First-principles data

r2SCAN+rVV10 run on hexagonal CsDyS₂ (cesium dysprosium sulfide) in P6₃/mmc, for T = 300 K finished: percentage ratio of third-order to harmonic forces under classical thermal sampling = 19, Γ_4ph as a percentage of Γ_total for heat-carrying phonons = 10, coherence contribution to lattice thermal conductivity in percent = 2